DFT results

1. RbVF3 (P6_3/mmc): r2SCAN+U conventional cell volume 309.2 Å³, number of atoms in the cell 20
2. Ba2PdO4 (Cmmm): HSE06 hybrid DFT volume of the conventional unit cell (14 atoms) 267.6 Å³
3. Be3HgSe4 (P-43m): HSE06 hybrid DFT volume of the unit cell (8 atoms) 158.8 Å³, volume per atom 19.85 Å³
4. Pt2NiCuAl6 (P3m1): DFT (PBEsol) unit cell volume (Z = 1) 150.2 Å³
5. NbN (Fm-3m): r2SCAN meta-GGA volume of the unit cell 88.08 Å³, number of formula units Z 4, volume per atom 11.01 Å³
6. LaAlSi (I41md): PET-OMAD-S (machine-learned potential) unit cell volume 267.0 Å³, number of atoms in the cell 12
7. delafossite CuGaO2: PET-OMAD-S (machine-learned potential) conventional cell volume (hexagonal axes, Z = 3) 130.9 Å³
8. infinite-layer CaCuO2: MS-PBEl cell volume 48.44 Å³, number of atoms in the cell 4
9. La3Ag2Tl (P-3m1): r2SCAN meta-GGA volume of the unit cell (Z = 2) 348.6 Å³, volume per atom 29.05 Å³
10. Ga3Al3N4As2 (Cm): DFT (PBE) cell volume V 350.0 Å³, number of formula units Z 2
11. Cu8Fe2O5(PO4)4 (C2/m): r2SCAN+U unit cell volume 832.3 Å³, number of formula units Z 2
12. LaLuY2O6 (P3m1): SevenNet-0 (machine-learned potential) volume of the unit cell (Z = 1) 142.3 Å³